Simulation summary

C5NTa6 in Amm2, #38 | PET-MAD-S 1.6 (machine-learned potential) | volume of the unit cell 289.4 Å³ | number of atoms in the cell 24
CSi3 in P3m1, #156 | PET-MAD-S 1.6 (machine-learned potential) | volume of the unit cell 175.2 Å³ | number of formula units Z 3
spinel cadmium indium oxide | MACE-MPA-0 (machine-learned potential) | volume of the unit cell (Z = 8) 809.5 Å³
N10NbTi8W in Cmmm, #65 | r²SCAN | volume of the unit cell 389.1 Å³ | number of formula units Z 2 | volume per atom 9.728 Å³
ferrous telluride in I-4m2, #119 | r2SCAN+rVV10 | volume of the unit cell (4 atoms) 110.2 Å³
Co2Cs2O5 in Cccm, #66 | r²SCAN | volume of the unit cell 735.1 Å³ | number of formula units Z 4
LaP2Sc in R-3m, #166 | MACE-MPA-0 (machine-learned potential) | volume of the unit cell (hexagonal axes, Z = 3) 273.1 Å³
B12In2Ti7 in Fmm2, #42 | PBEsol | volume of the unit cell (84 atoms) 840.8 Å³ | volume per atom 10.01 Å³